DFT results

According to r²SCAN, ordered TiGe0.5Si1.5 (Pmmn) has a phonon-limited resistivity at 300 K along the best direction of 14.04 μΩ cm.
At the r²SCAN level, La3NiGa (Pmc2_1) (spin-orbit: if heavy) shows a phonon-limited resistivity at 300 K along the best direction of 241.36 μΩ cm, a ratio of the highest to the lowest resistivity by direction of 1.57, a phonon-limited resistivity at 77 K by Ziman's formula in r2SCAN, with any correction for spin-orbit coupling of 65.64 μΩ cm, a rise of the phonon-limited resistivity with temperature at 300 K in r2SCAN, with any correction for spin-orbit coupling of 0.339 % per K, a Drude lifetime of the electrons at 300 K in r2SCAN, with any correction for spin-orbit coupling of 3.1 fs and a plasma energy in r2SCAN, with any correction for spin-orbit coupling of 2.35 eV.